We ran r2SCAN+rVV10 on HfTi2Pt (Ama2) and found that its volume of the unit cell is 270.7 Å³ and its number of formula units Z is 4. We ran LDA on CuAu-ordered AlInAs2 and found that its unit cell volume is 100.1 Å³ and its number of formula units Z is 1. When La5RhZn2 (Pbam) is calculated with r2SCAN, the unit cell volume is 471.5 Å³ and the number of atoms in the cell is 16. We ran r2SCAN on PtCu2Al3 (P-3m1) and found that its volume of the unit cell is 80.47 Å³ and its number of atoms in the cell is 6. When ScAuGe (F-43m) is calculated with AM05, the conventional cell volume (Z = 4) is 237.9 Å³. We ran HSE06 on CaAuZn2 (R3m) and found that its cell volume V (hexagonal axes, Z = 3) is 264.4 Å³. When Mg3Ta2TiOs6 (Cmmm) is calculated with r2SCAN+SOC, the unit cell volume is 366.1 Å³ and the number of atoms in the cell is 24. We ran PBE on TaNbAsP (P3m1) and found that its cell volume V is 67.17 Å³, its number of formula units Z is 1 and its volume per atom is 16.79 Å³.